Sc<sub>3</sub>TiFe<sub>8</sub> (R3m) was studied in r2SCAN meta-GGA, where its principal component of the electric field gradient at the titanium site equals -0.24 ×10²¹ V/m², its Ti-site field-gradient asymmetry parameter equals 0.00, its magnitude of C<sub>Q</sub>(Ti) equals 1.45 MHz and its highest nuclear quadrupole resonance frequency of titanium equals 0.311 MHz.